LaY3Al4O12 (Pm) | r²SCAN | net spin moment 0.00 μ_B/atom
NaMg6InO8 (Fm-3m) | r2SCANh | net spin moment 0.00 μ_B/atom
Y2PtSe (Cmcm) | r²SCAN | net spin moment 0.00 μ_B/atom
WPd4 (R-3m) | r²SCAN | net spin moment 0.00 μ_B/atom
TiW7 (P4/mmm) | r²SCAN | net spin moment 0.00 μ_B/atom
LuCoPO (P4/nmm) | r2SCAN+rVV10 | net spin moment 0.13 μ_B/atom
CaWO4 (C2/c) | r²SCAN | net spin moment 0.00 μ_B/atom
Mg2Ir3Ge5 (I-43m) | r²SCAN | net spin moment 0.00 μ_B/atom
Am2(CO3)2(C2O4)·2H2O (Amm2) | r²SCAN | net spin moment 0.27 μ_B/atom
MnPd2Ga (Fm-3m) | GGA-PBEsol | net spin moment 1.03 μ_B/atom
K2MnSi3O8 (P1) | r2SCAN+U | net spin moment 0.36 μ_B/atom
Mg2Fe3Ga (R-3m) | AM05 | net spin moment 1.09 μ_B/atom
RbIrIO6 (P312) | r²SCAN | net spin moment 0.11 μ_B/atom
FePdNi (C2/m) | WC | net spin moment 1.25 μ_B/atom
ilmenite NaSbO3 (R-3) | r²SCAN | net spin moment 0.00 μ_B/atom
TiCo3Al2 (P4/mmm) | GGA-PBEsol | net spin moment 0.07 μ_B/atom